| Crystal | Symmetry | Theory | Result |
|---|---|---|---|
| Au$_{2}$Ag$_{3}$La$_{2}$ | C2/m, monoclinic | DFT (r2SCAN) | elastic modulus c$_{44}$ 25.2 GPa; elastic modulus c$_{55}$ 20.4 GPa; elastic modulus c$_{66}$ 34.3 GPa; elastic modulus c$_{15}$ -3.8 GPa; elastic modulus c$_{25}$ -7.4 GPa; elastic modulus c$_{35}$ 4.1 GPa |
| InAu$_{3}$Sc$_{2}$ | P$\bar{3}$m1, trigonal | DFT (r2SCAN) | elastic modulus c$_{11}$ 170 GPa; elastic modulus c$_{12}$ 94.0 GPa; elastic modulus c$_{13}$ 71.3 GPa; elastic modulus c$_{33}$ 158 GPa; elastic modulus c$_{44}$ 22.8 GPa; elastic modulus c$_{14}$ 15.1 GPa |